At the Boltzmann equation in the hybrid HSE06 level, Ba2HfTiO6 [Fm-3m] (temperature: 300) shows an orientation-averaged phonon thermal conductivity at 300 K calculated with the HSE06 hybrid functional of 6.58 W/(m·K), a lattice contribution to the thermal conductivity at 300 K, minimized over direction (Boltzmann equation, HSE06 hybrid functional) of 6.58 W/(m·K), a ratio of maximum to minimum directional lattice thermal conductivity at 300 K from the Boltzmann transport equation with HSE06 of 1.00, a mean phonon Γ/ω (HSE06, 300 K) of 2.5 % and a proportion of lattice thermal conductivity due to interband phonon tunnelling at 300 K (Boltzmann transport, HSE06) of 6.67 %.